Simulation summary

Task: estimate the r²SCAN+rVV10 result for Ag(001) on MgSiN2(100) (β-NaFeO2 structure).
Answer: spacing 2.15 Å

Task: estimate the r²SCAN+rVV10 result for the BaWO₄ (001) (scheelite structure)–Rh (001) interface.
Answer: spacing 1.73 Å